DFT results

r²SCAN run on AuCsS₂ (space group P4/mbm) finished: cell volume V = 236.4 Å³, number of formula units Z = 2
PBEsol run on Al₃In₂P₅ (space group R3m) finished: cell volume V (hexagonal axes) = 670.6 Å³, number of formula units Z = 3